{"formula": "zinc-blende ZnS", "sg": "F-43m", "xc": "PET-MAD-S 1.6 (machine-learned potential)", "unit cell volume (Z = 4) [Å³]": 156.7}
{"formula": "NaSr3Ta2O9", "sg": "P-3m1, No. 164", "xc": "PBEsol", "unit cell volume [Å³]": 202.9, "number of atoms in the cell": 15, "volume per atom [Å³]": 13.53}
{"formula": "W2Co3Ag3", "sg": "Amm2, No. 38", "xc": "PBEsol", "unit cell volume (16 atoms) [Å³]": 224.8, "volume per atom [Å³]": 14.05}
{"formula": "Mg2CdS3", "sg": "Cmc21, No. 36", "xc": "HSE06", "unit cell volume [Å³]": 565.2, "number of atoms in the cell": 24, "volume per atom [Å³]": 23.55}
{"formula": "La2Pt7Ga12", "sg": "P-6", "xc": "r²SCAN", "unit cell volume [Å³]": 365.8, "number of atoms in the cell": 21, "volume per atom [Å³]": 17.42}
{"formula": "Na3Tl3CaCl8", "sg": "R-3m, No. 166", "xc": "r2SCAN+rVV10", "conventional cell volume (hexagonal axes, 45 atoms) [Å³]": 1256}
{"formula": "In5SnBiSb2Te", "sg": "P1, No. 1", "xc": "r²SCAN", "volume of the unit cell (Z = 1) [Å³]": 364.3}
{"formula": "BaAg3Sn", "sg": "Imma, No. 74", "xc": "r²SCAN", "unit cell volume [Å³]": 546.4, "number of formula units Z": 4, "volume per atom [Å³]": 27.32}
{"formula": "CaZn2Sb2", "sg": "P-3m1, No. 164", "xc": "LDA", "conventional cell volume [Å³]": 119.7, "number of formula units Z": 1}
{"formula": "AuAg4", "sg": "I4/mmm, No. 139", "xc": "PBEsol", "conventional cell volume [Å³]": 167.0, "number of atoms in the cell": 10}
{"formula": "NbV2O7", "sg": "R-3m", "xc": "r²SCAN", "unit cell volume (hexagonal axes) [Å³]": 566.1, "number of atoms in the cell": 30}
{"formula": "MgAl3B8", "sg": "Fmmm, No. 69", "xc": "PET-OMat-S (machine-learned potential)", "cell volume V (Z = 8) [Å³]": 836.7, "volume per atom [Å³]": 8.716}